PET-OMat-S+D3(BJ) (machine-learned potential) run on VAgK₂S₄ in Fddd finished: cell volume (64 atoms) = 1595 Å³, volume per atom = 24.92 Å³
PBEsol+D3 run on Li2CdSnSe2Te2 in C2 finished: cell volume = 444.3 Å³, number of atoms in the cell = 16
SevenNet-0 (machine-learned potential) run on NbTlO₄ in P2/c finished: cell volume (12 atoms) = 158.6 Å³
DFT-PBEsol run on AlSc₅N₆ in P6̄m2 finished: cell volume = 152.3 Å³, number of formula units Z = 1
DFT (r2SCAN) run on AlLiSe₂ in I4̄2d finished: cell volume (Z = 4) = 370.1 Å³
PET-OMAD-S (machine-learned potential) run on CsLiPtF6 in P312 finished: cell volume (Z = 1) = 159.7 Å³, volume per atom = 17.74 Å³
DFT (r2SCAN) run on Zn₂Ru₄Fe₂Mo₂TiSb in I4/mmm finished: cell volume (Z = 2) = 336.5 Å³
PET-OMat-S (machine-learned potential) run on BiFe₅Se₄ in Immm (remark: not the ground state) finished: cell volume (20 atoms) = 361.5 Å³
PET-OMAD-S (machine-learned potential) run on Cu₂CaSrP₂ in P3̄m1 finished: cell volume = 113.4 Å³, number of formula units Z = 1
PET-OMat-S (machine-learned potential) run on RuB in P-6m2 finished: cell volume (Z = 1) = 20.29 Å³
DFT-PBEsol run on Zr₃Ba₄O₁₀ in I4/mmm finished: cell volume (Z = 2) = 524.8 Å³
DFT (r2SCAN) run on Na₂SiN₂ in Ibam finished: cell volume (Z = 4) = 247.8 Å³, volume per atom = 12.39 Å³
MACE-MPA-0 (machine-learned potential) run on NiPdSi in P4/nmm finished: cell volume = 77.01 Å³, number of formula units Z = 2
DFT (LDA) run on InKBr₂ in P3̄m1 finished: cell volume (Z = 1) = 132.5 Å³, volume per atom = 33.14 Å³
DFT (r2SCAN) run on spinel Cu₂GeO₄ in I4₁/amd finished: cell volume (28 atoms) = 302.4 Å³
DFT (r2SCAN) run on NaGaTe2 in Pna21 finished: cell volume = 549.1 Å³, number of formula units Z = 4, volume per atom = 34.32 Å³
rev-vdW-DF2 run on Sn₃Si₃C₄Ge₂ in P3m1 finished: cell volume = 198.6 Å³, number of formula units Z = 1
DFT (r2SCAN) run on BiTe in C2/m finished: cell volume (Z = 20) = 1450 Å³
BEEF-vdW run on LiAgAl2Te3Se in Cm finished: cell volume (Z = 2) = 471.1 Å³
DFT (r2SCAN) run on Rh₆CrMo in P4/mmm finished: cell volume (8 atoms) = 110.6 Å³
rev-vdW-DF2 run on TlGaSeTe in P-6m2 finished: cell volume (Z = 2) = 243.9 Å³
rVV10 run on SiBiSe₃ in P3̄1m finished: cell volume (Z = 2) = 282.9 Å³
MACE-MPA-0 (machine-learned potential) run on β-FeB in Pnma finished: cell volume = 62.46 Å³, number of formula units Z = 4
DFT-PBEsol run on Ga₄SbAs₃ in P4̄3m finished: cell volume = 198.2 Å³, number of formula units Z = 1, volume per atom = 24.77 Å³
DFT-PBEsol run on Ga₂Zn₂Pt₂Ag in R3̄m finished: cell volume (hexagonal axes) = 328.2 Å³, number of atoms in the cell = 21
MACE-MPA-0 (machine-learned potential) run on wurtzite ZnO in P6₃mc finished: cell volume (Z = 2) = 49.66 Å³
DFT (r2SCAN) run on Si2(CN2)N2 in Aea2 finished: cell volume = 369.3 Å³, number of atoms in the cell = 28, volume per atom = 13.19 Å³
DFT-PBE run on Ba2LaSbO6 in R-3 finished: cell volume (hexagonal axes, Z = 3) = 495.4 Å³
DFT-PBEsol run on MoW in Cmmm finished: cell volume = 62.08 Å³, number of formula units Z = 2, volume per atom = 15.52 Å³
PET-OMat-S (machine-learned potential) run on Ga₄Zr₄TiHf in P4/m finished: cell volume = 195.2 Å³, number of formula units Z = 1
PET-MAD-S 1.6 (machine-learned potential) run on Ga₂YBN₄ in P3m1 finished: cell volume = 93.50 Å³, number of atoms in the cell = 8
DFT (r2SCAN) run on SnLaAg in I4/mmm finished: cell volume = 326.8 Å³, number of atoms in the cell = 12